DFT results

Compound  Symmetry  Functional  Remark  Result
NbRu3Si2  P4/mmm, tetragonal  DFT-PBEsol  -  unit-cell volume 79.89 Å³; number of formula units Z 1
cubic Laves phase HoAl2  -  DFT-PBEsol  not the ground state  unit-cell volume (24 atoms) 468.3 Å³
CaLa2Ag6  P6/mmm, hexagonal  DFT-PBEsol  -  unit-cell volume (Z = 1) 207.8 Å³; volume per atom 23.09 Å³
cubic Nb3Sn  -  DFT-PBEsol  -  unit-cell volume (8 atoms) 145.4 Å³
ZrSiO4  I41/amd  rVV10  -  unit-cell volume 270.7 Å³; number of formula units Z 4
CuNiCoSnS4  P2, monoclinic  r2SCAN+rVV10  -  unit-cell volume 299.7 Å³; number of formula units Z 2; volume per atom 18.73 Å³
Rb2Mo3O10  C2/c, monoclinic  DFT (r2SCAN)  -  unit-cell volume (60 atoms) 1059 Å³
Zr6Ti4CuAg  I4/mmm, tetragonal  r2SCAN+rVV10  -  unit-cell volume 470.2 Å³; number of atoms in the cell 24